{"formula": "CuAl2O4", "sg": "Fd-3m", "xc": "TM", "net magnetisation [μB per formula unit]": 1.00}
{"formula": "Al₇CsSi₉Sn₂Th₆", "sg": "P6̄m2", "xc": "DFT-r2SCAN", "net moment [μB/formula unit]": 0.00}
{"formula": "Ca₂Cl₈SrV", "sg": "P2/m", "xc": "r2SCAN+U+rVV10", "total magnetic moment [μB per formula unit]": 0.00}
{"formula": "RbNa2CrO4", "sg": "P21/m", "xc": "r2SCAN+U", "remark": "the magnetic order is undecided", "total magnetic moment per formula unit [μB]": 1.00}
{"formula": "BaCuS₃", "sg": "P2₁", "xc": "r2SCANh", "magnetic moment [μB/formula unit]": 0.00}
{"formula": "GeLi₂PbS₄", "sg": "I4̄2m", "xc": "r2SCAN+rVV10", "magnetic moment [μB/formula unit]": 0.00}
{"formula": "CoNaO₂", "sg": "P4/nmm", "xc": "DFT-r2SCAN", "remark": "not the ground state", "total spin moment [μB/formula unit]": 4.0}
{"formula": "CoGa₅Rh₄", "sg": "P4/mmm", "xc": "DFT-HSE06", "magnetic moment per formula unit [μB]": 1.29}